Simulation summary

When F on Se's site in Mg2HgZnSe4 in I-42m (in the growth that favours it most) is calculated with r2SCAN+rVV10 with HSE06 band edges (remark: further charges may be stable), the formation energy with Fermi level in mid gap is 1.20 eV.
We ran r2SCAN+rVV10 with HSE06 band edges on the point defect Sc_Ge in Sc2GeTe4 in C2/m, monoclinic (in the growth environment that most promotes this defect) and found that its formation energy with Fermi level in mid gap is 0.07 eV.
We ran r2SCAN with HSE06 band edges on the point defect Sm_Cd in Ag4CdSi2S7 in Cc, monoclinic (in the growth environment that most promotes this defect) and found that its formation energy with Fermi level in mid gap is 1.26 eV.
We ran r2SCAN with HSE06 band edges on the point defect P_i in CaCuP in P63/mmc, hexagonal (in the growth environment that most promotes this defect) (remark: further charges may be stable) and found that its formation energy with Fermi level in mid gap is 1.13 eV.